tetragonal intermetallic CuNiSn (P42/mmc, no. 131); DFT (PBEsol); E_form -0.10 eV/atom
beta-platinum dioxide; r2SCAN meta-GGA; magnetization M 0.00 Bohr magnetons per atom
cubic scandium fluoride; r2SCAN meta-GGA; electronic contribution to the dielectric constant from r2SCAN 2.12
tetragonal magnesium telluride (MgTe) (P42/mnm, no. 136); r2SCAN+rVV10; largest phonon frequency in the Brillouin zone 308 cm⁻¹; maximum ωLO(Γ) 308 cm⁻¹; centroid of the phonon DOS 158 cm⁻¹; Debye temp. (from avg. phonon frequency) 302 K; largest gap in the vibrational density of states (VDOS) 57 cm⁻¹; E_ZPE 29.3 meV/atom; vs measured: MgTe (phase not stated): zone-centre LO phonon = 292 cm⁻¹ (300 K, Raman spectroscopy)
Ba2Sc2Sn2O (I4/mmm); r2SCAN meta-GGA; Bader volume averaged over Ba sites 30.9 Å3; Bader volume averaged over Sc sites 12.3 Å3; Bader volume averaged over Sn sites 46.4 Å3; Bader volume averaged over O sites 15.4 Å3
MgCu2Ge (Cmcm); r2SCAN meta-GGA; hyperbolic bandwidth 0.00 eV; interband ε2 averaged over 800–2500 nm 31
cubic intermetallic CrCoRuGa (F-43m, no. 216); r2SCAN meta-GGA; logarithmic volume derivative of the magnetic moment 1.80; incompressibility K 200 GPa
Ba4TiN4 (P-1), interstitial Ba; HSE06 hybrid DFT (remark: further charges may be stable); ε(+/2+) − Ev 0.97 eV; Ec − ε(+/2+) 0.70 eV
CrCuAu6 (P4/mmm); r2SCAN meta-GGA; μ_0M_s 0.40 T; spin polarisation P(EF) -20 %
rhombohedral HgIn4As4Se (R3m, no. 160); HSE06 hybrid DFT; computed Eg^dir 0.24 eV; density 6.01 g/cc; energy relative to competing phases -3 meV/atom
W3Mo (Immm); r2SCAN meta-GGA; bulk modulus B 309 GPa
rhombohedral rubidium protactinium sulfide (RbPaS2) (R-3m, no. 166); r2SCAN+rVV10; atomic volume 27.1 A^3/atom
triclinic C12H19N3O2 (P-1, no. 2); r2SCAN+rVV10; energy above the convex hull 118 meV/atom; E_coh per atom 4.60 eV/atom; density 1.35 g/cc
trigonal nickel indium telluride (Ni2InTe3) (P-3m1, no. 164); r2SCAN+rVV10; ε′(633 nm) -6.1; ε″(633 nm) 21
Cs3Rb2VF9 (P-1); r2SCAN+U shifted to the HSE06 gap; principal refractive index at 589 nm (37° from b) 1.49; index of refraction at 589 nm along a principal axis tilted 7° from a 1.50; RI at 589 nm (23° from the c axis) 1.51
Ca3Y3AsP2S3 (Cm); HSE06 hybrid DFT; atomic volume 23.6 A^3/atom
tetragonal Cs3SbBr6 (P42/m, no. 84); r2SCAN+rVV10 shifted to the HSE06 gap; photon energy at which the direct absorption coefficient reaches 1 μm⁻¹ 3.73 eV; computed absorption onset energy minus bandgap 0.16 eV; photon energy at which the direct absorption coefficient reaches 10 μm⁻¹ 3.79 eV; direct absorption coefficient at 589 nm 0.00 per μm; ideal PCE at 0.5 μm absorber thickness (direct transitions only) 0.5 %
fcc Co(111)/SnSe2(0001) stack; r2SCAN+rVV10; shortest interatomic distance across the interface 2.22 angstrom; interface dipole barrier -0.20 eV
monoclinic YCu2As2O4Te2 (C2/m, no. 12); r2SCAN meta-GGA; elastic tensor component C46 -5.1 GPa
monoclinic BaTa(PO4)2 (C2/m, no. 12); r2SCAN meta-GGA; elastic tensor component C11 80.5 GPa; elastic tensor component C12 51.5 GPa; elastic tensor component C13 29.2 GPa; elastic tensor component C22 150 GPa; elastic tensor component C23 85.6 GPa; elastic tensor component C33 110 GPa
Tl3InBr4 (I4/mmm); r2SCAN+rVV10; Bader volume averaged over Tl sites 32.8 Å3; Bader volume averaged over In sites 31.9 Å3; Bader volume averaged over Br sites 39.0 Å3
rhombohedral magnesium thioaluminate (MgAl2S4) (R-3m, no. 166), V_Mg; r2SCAN+rVV10 with HSE06 band edges (remark: further charges may be stable); ε(0/+) − Ev 0.49 eV; donor ionization energy (0/+) 2.49 eV; ε(2-/-) − Ev 1.39 eV; Ec − ε(2-/-) 1.59 eV
orthorhombic intermetallic Y3Zn2Al3 (Cmcm, no. 63); r2SCAN meta-GGA; shear elastic modulus 53.2 GPa; elastic modulus (E) 129 GPa; Poisson ratio 0.21; density 4.61 g/cc; incompressibility K 74.3 GPa; Ranganathan–Ostoja-Starzewski anisotropy index 0.16
monoclinic CsFeH3CP2O10 (P21/c, no. 14); r2SCAN+U+rVV10; magnetization M 0.00 Bohr magnetons per atom